Calculated properties

[MEAM (force field)] MnFeCo₆Ni₆ [P6̄, #174]: cell volume V (Z = 1) = 156.5 Å³
[SevenNet-l3i5+D3(BJ) (machine-learned potential)] TeSe₈ [P1, #1] (remark: doubtful: it relaxed to a cell whose proportions differ from the given one's by over 8%): cell volume V (9 atoms) = 234.3 Å³